First-principles data

rock-salt CaTe was studied in revPBE+D3, where its cell volume (8 atoms) equals 245.9 Å³ and its volume per atom equals 30.74 Å³.